DFT results

With r²SCAN+rVV10 with HSE06 band edges, we obtain for zinc-blende BN (100) with a trigonal MgCl$_{2}$ (0001) overlayer, fit 2 a valence band offset (MgCl$_{2}$ relative to BN) of -2.80 eV and a conduction band offset (MgCl$_{2}$ relative to BN) of -1.59 eV.

Calculations on stannite-type Ag$_{2}$ZnSnS$_{4}$ (103) with a tetragonal AgGaS$_{2}$ (103) overlayer with r²SCAN+rVV10 with HSE06 band edges yield a valence band offset (AgGaS$_{2}$ relative to Ag$_{2}$ZnSnS$_{4}$) of -0.220 eV and a conduction band offset (AgGaS$_{2}$ relative to Ag$_{2}$ZnSnS$_{4}$) of 0.726 eV.